compound  space group  functional  result
AgAuF6  R-3  r2SCAN  F_vib including zero-point energy at 50 K 43 meV/atom; F_vib including zero-point energy at 100 K 39 meV/atom; F_vib including zero-point energy at 200 K 20 meV/atom; F_vib including zero-point energy at 298 K -8 meV/atom; F_vib including zero-point energy at 600 K -133 meV/atom; F_vib including zero-point energy at 1000 K -357 meV/atom
ε-dititanium nitride  P4_2/mnm  r2SCAN  F_vib including zero-point energy at 50 K 67 meV/atom; F_vib including zero-point energy at 100 K 66 meV/atom; F_vib including zero-point energy at 200 K 59 meV/atom; F_vib including zero-point energy at 298 K 45 meV/atom; F_vib including zero-point energy at 600 K -34 meV/atom; F_vib including zero-point energy at 1000 K -195 meV/atom
orthorhombic calcium hafnate  -  r2SCAN  F_vib including zero-point energy at 50 K 60 meV/atom; F_vib including zero-point energy at 100 K 58 meV/atom; F_vib including zero-point energy at 200 K 48 meV/atom; F_vib including zero-point energy at 298 K 30 meV/atom; F_vib including zero-point energy at 600 K -62 meV/atom; F_vib including zero-point energy at 1000 K -241 meV/atom
NiTa2O6  P321  r2SCAN+U  F_vib including zero-point energy at 50 K 70 meV/atom; F_vib including zero-point energy at 100 K 69 meV/atom; F_vib including zero-point energy at 200 K 61 meV/atom; F_vib including zero-point energy at 298 K 45 meV/atom; F_vib including zero-point energy at 600 K -36 meV/atom; F_vib including zero-point energy at 1000 K -200 meV/atom
CuSb6O16S2  P-1  r2SCAN+rVV10  F_vib including zero-point energy at 50 K 72 meV/atom; F_vib including zero-point energy at 100 K 69 meV/atom; F_vib including zero-point energy at 200 K 57 meV/atom; F_vib including zero-point energy at 298 K 38 meV/atom; F_vib including zero-point energy at 600 K -57 meV/atom; F_vib including zero-point energy at 1000 K -236 meV/atom
Cr2CoAg2S6  C2/m  r2SCAN  F_vib including zero-point energy at 50 K 42 meV/atom; F_vib including zero-point energy at 100 K 39 meV/atom; F_vib including zero-point energy at 200 K 23 meV/atom; F_vib including zero-point energy at 298 K -2 meV/atom; F_vib including zero-point energy at 600 K -119 meV/atom; F_vib including zero-point energy at 1000 K -334 meV/atom
NiVP2O8  P2_1/m  r2SCAN+U  F_vib including zero-point energy at 50 K 93 meV/atom; F_vib including zero-point energy at 100 K 92 meV/atom; F_vib including zero-point energy at 200 K 86 meV/atom; F_vib including zero-point energy at 298 K 74 meV/atom; F_vib including zero-point energy at 1000 K -135 meV/atom
Ba3WO6  P-1  r2SCAN  F_vib including zero-point energy at 50 K 50 meV/atom; F_vib including zero-point energy at 100 K 46 meV/atom; F_vib including zero-point energy at 200 K 30 meV/atom; F_vib including zero-point energy at 298 K 5 meV/atom; F_vib including zero-point energy at 600 K -111 meV/atom; F_vib including zero-point energy at 1000 K -321 meV/atom
SnCdLi2S4  Pmn2_1  r2SCAN  F_vib including zero-point energy at 50 K 42 meV/atom; F_vib including zero-point energy at 100 K 38 meV/atom; F_vib including zero-point energy at 200 K 22 meV/atom; F_vib including zero-point energy at 298 K -3 meV/atom; F_vib including zero-point energy at 600 K -122 meV/atom; F_vib including zero-point energy at 1000 K -338 meV/atom
MgFeSn2O6  P1  r2SCAN+U  F_vib including zero-point energy at 50 K 67 meV/atom; F_vib including zero-point energy at 100 K 66 meV/atom; F_vib including zero-point energy at 200 K 58 meV/atom; F_vib including zero-point energy at 298 K 44 meV/atom; F_vib including zero-point energy at 600 K -38 meV/atom; F_vib including zero-point energy at 1000 K -201 meV/atom
HgSbP  P3m1  r2SCAN+rVV10  F_vib including zero-point energy at 50 K 21 meV/atom; F_vib including zero-point energy at 100 K 13 meV/atom; F_vib including zero-point energy at 200 K -16 meV/atom; F_vib including zero-point energy at 298 K -57 meV/atom; F_vib including zero-point energy at 600 K -225 meV/atom; F_vib including zero-point energy at 1000 K -507 meV/atom
GaInMgSe4  I-4  r2SCAN+rVV10  F_vib including zero-point energy at 50 K 29 meV/atom; F_vib including zero-point energy at 100 K 24 meV/atom; F_vib including zero-point energy at 200 K 2 meV/atom; F_vib including zero-point energy at 298 K -31 meV/atom; F_vib including zero-point energy at 600 K -174 meV/atom; F_vib including zero-point energy at 1000 K -424 meV/atom